KTaN$_{2}$ [I$\bar{4}$2d, No. 122]; a calculation of effective masses (r²SCAN on HSE06's structure, without spin-orbit coupling); electron mass in the lightest direction: 0.71 mₑ; electron mass in the heaviest direction: 1.59 mₑ; density-of-states mass of the electrons: 1.52 mₑ; electrons' distance to the next band at their edge: 0.34 eV; electrons' least distance to the next band, among the states near their edge: 0.24 eV; distance from the electrons' edge to the other spin's: 0.00 eV